First-principles data

Q: What does r²SCAN give for tetragonal LiCa₂AlO₄ (No. 121)?
A: The volume of the unit cell (16 atoms) is 223.5 Å³.

Task: estimate the rev-vdW-DF2 result for TeBr3 (Cm).
Answer: volume of the unit cell (16 atoms) 537.8 Å³

Q: What does GGA-PBEsol give for hexagonal KYAu₁₀ (No. 191)?
A: The volume of the unit cell (Z = 1) is 241.8 Å³ and the volume per atom is 20.15 Å³.

Task: estimate the r²SCAN result for SiSe (Cmc21).
Answer: volume of the unit cell 204.6 Å³ and number of atoms in the cell 8

Task: estimate the r²SCAN result for Nb12Al5SiC6 (P-62m).
Answer: volume of the unit cell 346.1 Å³ and number of atoms in the cell 24

Task: estimate the r²SCAN result for ZrNb3C4 (I4/mmm).
Answer: volume of the unit cell 186.4 Å³ and number of formula units Z 2

Task: estimate the r²SCAN result for cubic K₂BaI₄ (No. 227).
Answer: volume of the unit cell (Z = 8) 3081 Å³

Task: estimate the HSE result for tetragonal Cd₂SSe (No. 141).
Answer: volume of the unit cell 346.1 Å³ and number of atoms in the cell 16

Task: estimate the rev-vdW-DF2 result for trigonal Al₂TeSe (No. 164).
Answer: volume of the unit cell (8 atoms) 226.7 Å³ and volume per atom 28.33 Å³

Task: estimate the r²SCAN+rVV10 result for Sn3MoS6Se2 (P3m1).
Answer: volume of the unit cell (Z = 1) 272.3 Å³

Q: What does rVV10 give for triclinic In₂SeS₅ (No. 1)?
A: The volume of the unit cell is 210.9 Å³, the number of formula units Z is 1 and the volume per atom is 26.36 Å³.

Q: What does r²SCAN give for trigonal LiSrAuSnP (No. 156)?
A: The volume of the unit cell (5 atoms) is 122.8 Å³.

Task: estimate the optPBE-vdW result for orthorhombic Au₄PdSn₃ (No. 25).
Answer: volume of the unit cell (8 atoms) 182.3 Å³ and volume per atom 22.79 Å³

Q: What does r²SCAN+rVV10 give for monoclinic Mg₂Hg₄TeSSe₄ (No. 12)?
A: The volume of the unit cell is 549.1 Å³, the number of atoms in the cell is 24 and the volume per atom is 22.88 Å³.

Q: What does r²SCAN give for cubic TiRe₂Al (No. 225)?
A: The volume of the unit cell (16 atoms) is 232.8 Å³.

Q: What does r²SCAN+U+rVV10 give for Ni(BF4)F (Pnma)?
A: The volume of the unit cell is 338.2 Å³ and the number of atoms in the cell is 28.

Q: What does r²SCAN give for monoclinic LiBeBO₃ (No. 9)?
A: The volume of the unit cell (Z = 4) is 190.6 Å³.

Q: What does SG4 give for hexagonal Zr₂CuZn₆ (No. 191)?
A: The volume of the unit cell (9 atoms) is 139.7 Å³.

Q: What does GGA-PBEsol give for orthorhombic HfTi₃N₂ (No. 38)?
A: The volume of the unit cell (12 atoms) is 153.6 Å³ and the volume per atom is 12.80 Å³.

Q: What does r²SCAN give for orthorhombic Sr₂LaSi₄ (No. 71)?
A: The volume of the unit cell (14 atoms) is 346.6 Å³.

Task: estimate the r²SCAN+rVV10 result for CaPt2P2 (I4/mmm).
Answer: volume of the unit cell 167.5 Å³ and number of atoms in the cell 10

Q: What does PET-OMat-S (machine-learned potential) give for monoclinic Mo₂Rh₂Pt₅ (No. 12)?
A: The volume of the unit cell is 272.1 Å³ and the number of formula units Z is 2.

Q: What does r²SCAN give for Sr4GaON3 (Pbca)?
A: The volume of the unit cell is 1275 Å³ and the number of formula units Z is 8.

Q: What does GGA-PBEsol give for triclinic Al₂B₂PSb₃ (No. 1) (remark: doubtful: it relaxed to a cell whose proportions differ from the given one's by over 8%)?
A: The volume of the unit cell (Z = 1) is 168.2 Å³.

Q: What does MACE-MPA-0 (machine-learned potential) give for NiPt3Si8 (Pm-3m)?
A: The volume of the unit cell is 188.6 Å³ and the number of atoms in the cell is 12.

Task: estimate the HSE result for orthorhombic TiCoPtAl (No. 22).
Answer: volume of the unit cell 215.5 Å³, number of atoms in the cell 16 and volume per atom 13.47 Å³

Q: What does r²SCAN+rVV10 give for Bi5S8 (F-43m)?
A: The volume of the unit cell is 1544 Å³ and the number of formula units Z is 4.

Task: estimate the r²SCAN+D4 result for rock-salt tantalum carbide.
Answer: volume of the unit cell 88.48 Å³ and number of formula units Z 4

Task: estimate the r²SCAN result for monoclinic LiAlGeSiN₄ (No. 7).
Answer: volume of the unit cell (Z = 2) 163.5 Å³

Task: estimate the r²SCAN result for RuZn7 (Fm-3m).
Answer: volume of the unit cell (Z = 4) 441.1 Å³

Task: estimate the r²SCAN+D3(BJ) result for triclinic C₆H₁₂Se₂ (No. 2).
Answer: volume of the unit cell 413.7 Å³, number of atoms in the cell 40 and volume per atom 10.34 Å³

Task: estimate the MEAM (force field) result for cubic Pt₇Cu (No. 225).
Answer: volume of the unit cell 471.3 Å³ and number of formula units Z 4